Calculated properties

At the r²SCAN level, tetragonal AgAuIn<sub>4</sub> (P4/mmm, no. 123) shows a CIE L* of 92, a colour parameter a* of -2, a CIE b* of -1 and a C* value in CIELAB color space of 3.
According to r2SCAN + spin-orbit coupling, free holes in monoclinic AlV<sub>3</sub>O<sub>9</sub> (C2/c, no. 15) (remark: The holes are so heavy that they may hop rather than move in bands, which the calculation assumes) has a peak thermoelectric power factor per relaxation time at 300 K of 9.3 ×10¹⁰ W/(m K² s), a peak thermoelectric power factor per relaxation time at 600 K of 9.9 ×10¹⁰ W/(m K² s) and a peak thermoelectric power factor per relaxation time at 900 K of 11 ×10¹⁰ W/(m K² s).
At the r2SCAN + spin-orbit coupling level, monoclinic Zr<sub>2</sub>CoNi (P2<sub>1</sub>/m, no. 11) shows a MCA constant of 0.080 MJ/m³ and a magnetocrystalline anisotropy (MCA) of 0.033 meV per magnetic atom.
According to r2SCAN+rVV10, tetragonal LaPd<sub>2</sub>Bi<sub>2</sub> (P4/nmm, no. 129) has an interband ε<sub>2</sub> at 0.5 eV of 69, an interband ε<sub>2</sub> at 0.75 eV of 43, an interband ε<sub>2</sub> at 1 eV of 29, an interband ε<sub>2</sub> at 1.25 eV of 19, an interband ε<sub>2</sub> at 1.5 eV of 15 and an interband ε<sub>2</sub> at 2 eV of 17.
According to a photodiode's simulation (drift-diffusion, with HSE06's gap and carriers and r2SCAN+rVV10's spectrum), rhombohedral YZnPO (R-3m, no. 166) (remark: for evenly absorbed light, since the calculation absorbs none) has a PD bandwidth of 26.42 GHz and a saturation photocurrent per unit area of 16849.9 A/cm².
According to r²SCAN, rhombohedral Ba<sub>3</sub>Pt<sub>8</sub>Ga (R3m, no. 160) has a DOS at E<sub>F</sub> of 0.31 per eV per atom.
At the r2SCAN with HSE06 band edges level, interstitial O in Y3TaO7 (C2221) (in the growth that favours it most) (remark: further charges may be stable) shows a defect formation energy with E<sub>F</sub> halfway between the VBM and CBM of -0.47 eV.
According to r²SCAN, rhombohedral Sc<sub>5</sub>N<sub>4</sub> (R-3m, no. 166) has a volume of 13 Å^3/atom.